DFT results

[DFT (PBEsol)] CoAl2 (Fm-3m): cell volume (12 atoms) = 176.0 Å³
[DFT (PBEsol)] trigonal YSiS (P3m1, #156): unit cell volume = 974.4 Å³, number of atoms in the cell = 48, volume per atom = 20.30 Å³
[DFT (PBEsol)] LaSnO (P4/nmm): volume of the unit cell = 135.9 Å³, number of formula units Z = 2
[hybrid DFT (HSE06)] tetragonal CuLuS2 (P-421m, #113): unit cell volume = 157.7 Å³, number of formula units Z = 2
[DFT (PBEsol)] tetragonal AuCs2H5 (I4mm, #107): cell volume V = 356.2 Å³, number of atoms in the cell = 16
[PET-OMat-S (machine-learned potential)] B20 cobalt monogermanide: volume of the conventional unit cell (Z = 4) = 99.93 Å³
[r²SCAN+D3(BJ)] β-germanium(IV) nitride: volume of the unit cell (14 atoms) = 171.4 Å³
[DFT (r2SCAN)] trigonal Tc2UC2 (P-3m1, #164): unit cell volume = 62.80 Å³, number of formula units Z = 1, volume per atom = 12.56 Å³
[r²SCAN+rVV10] Ba5Zr5Ge2S19 (P21): cell volume (62 atoms) = 1509 Å³
[DFT (r2SCAN)] CeGdPd2P2 (P-3m1): volume of the unit cell = 118.9 Å³, number of formula units Z = 1
[DFT-LDA] TaNbC2 (P-6m2): conventional cell volume = 50.97 Å³, number of atoms in the cell = 4
[r²SCAN+rVV10] monoclinic Bi4Te5S (Cm, #8): cell volume V = 672.4 Å³, number of formula units Z = 2
[DFT (r2SCAN)] orthorhombic nickel monophosphide (NiP) (Cmcm, #63): unit cell volume (Z = 4) = 98.34 Å³
[DFT (r2SCAN)] orthorhombic In2Ba5Sb6 (Pbam, #55): cell volume V (Z = 2) = 1009 Å³
[DFT (PBE)] CdZnTe2 (P-4m2): cell volume V = 132.0 Å³, number of formula units Z = 1
[r²SCAN+rVV10] Th3As4 (R-3m): cell volume V (hexagonal axes, 21 atoms) = 586.5 Å³, volume per atom = 27.93 Å³
[DFT (r2SCAN)] hexagonal Re4C2N (P63/mmc, #194): volume of the unit cell (Z = 2) = 149.1 Å³, volume per atom = 10.65 Å³
[DFT (PBEsol)] tetragonal Cu2Pt3Ni3Co4 (I4/mmm, #139): cell volume V = 284.3 Å³, number of atoms in the cell = 24
[PBEsol+D3] orthorhombic AlAgB4 (Immm, #71): unit-cell volume (Z = 2) = 110.5 Å³, volume per atom = 9.208 Å³
[mBEEF] ScHfRh2 (Fm-3m): unit cell volume (Z = 4) = 267.3 Å³, volume per atom = 16.71 Å³
[hybrid DFT (HSE06)] Cu3SbS4 (P-43m): unit cell volume (8 atoms) = 157.3 Å³
[r²SCAN+D3(BJ)] trigonal Pb2Pt (P31m, #157): cell volume = 227.9 Å³, number of formula units Z = 3
[DFT (r2SCAN)] tetragonal Al2AuMn (P4/mmm, #123): unit cell volume = 59.80 Å³, number of atoms in the cell = 4
[hybrid DFT (HSE06)] tetragonal MnAuCuGeSe4 (I-4, #82): volume of the unit cell = 384.3 Å³, number of formula units Z = 2, volume per atom = 24.02 Å³